Simulation summary

Crystal & Space group & Functional & Conventional cell volume (Z = 4) [Å³] \\
\hline
manganese nickel nitride (MnNiN$_{2}$) & I$\bar{4}$2d & DFT-PBEsol & 152.2 \\